Q: What does DFT (r2SCAN) give for Nd2B8O15 (space group P2/c)?
A: The C44 is 96.5 GPa, the C55 is 149 GPa, the C66 is 148 GPa, the C15 is 7.7 GPa, the C25 is 16.6 GPa and the C35 is -11.0 GPa.

Q: What does DFT (r2SCAN) give for BaSrGe (space group P4/nmm, tetragonal)?
A: The C11 is 49.7 GPa, the C12 is 3.3 GPa, the C13 is 19.8 GPa, the C33 is 53.6 GPa, the C44 is 7.6 GPa and the C66 is 17.5 GPa.

Q: What does r2SCAN+U give for β-manganese pyrovanadate (space group C2/m, monoclinic)?
A: The C46 is 2.3 GPa.

Q: What does DFT (r2SCAN) give for SrMg3Sn2 (space group C2/m)?
A: The C44 is 24.7 GPa, the C55 is 22.8 GPa, the C66 is 18.3 GPa, the C15 is -6.0 GPa, the C25 is 4.3 GPa and the C35 is 3.7 GPa.

Q: What does DFT (r2SCAN) give for Sc4SnN2S (space group P-6m2)?
A: The C11 is 254 GPa, the C12 is 69.5 GPa, the C13 is 66.0 GPa, the C33 is 261 GPa and the C44 is 89.3 GPa.

Task: estimate the DFT (r2SCAN) result for CaCoNiGe₂ (space group I-4m2, tetragonal).
Answer: C11 183 GPa, C12 34.8 GPa, C13 65.7 GPa, C33 153 GPa, C44 61.8 GPa and C66 51.5 GPa

Task: estimate the r2SCAN+rVV10 result for Rb₃LaY₂Te₆ (space group C2/m, monoclinic).
Answer: C11 57.2 GPa, C12 16.3 GPa, C13 19.7 GPa, C22 57.3 GPa, C23 19.8 GPa and C33 48.9 GPa

Task: estimate the r2SCAN+rVV10 result for Ba₂Sc₂Bi₂P (space group I4/mmm, tetragonal).
Answer: C11 116 GPa, C12 23.7 GPa, C13 10.9 GPa, C33 82.4 GPa, C44 13.8 GPa and C66 35.9 GPa

Q: What does DFT (r2SCAN) give for TaV₂P (space group Cmcm, orthorhombic)?
A: The C11 is 360 GPa, the C12 is 157 GPa, the C13 is 157 GPa, the C22 is 383 GPa, the C23 is 152 GPa and the C33 is 370 GPa.

Q: What does DFT (r2SCAN) give for ScCoAl₄ (space group Pmma, orthorhombic)?
A: The C11 is 172 GPa, the C12 is 79.0 GPa, the C13 is 63.5 GPa, the C22 is 204 GPa, the C23 is 61.9 GPa and the C33 is 210 GPa.

Q: What does r2SCAN+rVV10 give for Ba₂AlS₄ (space group P-1, triclinic)?
A: The C44 is 23.7 GPa, the C55 is 21.6 GPa, the C66 is 18.1 GPa, the C14 is -1.9 GPa, the C15 is 0.9 GPa and the C16 is 0.6 GPa.

Q: What does DFT (r2SCAN) give for Ni₃VTe₂Se₂ (space group Cmm2, orthorhombic)?
A: The C44 is 19.0 GPa, the C55 is 22.8 GPa and the C66 is 24.1 GPa.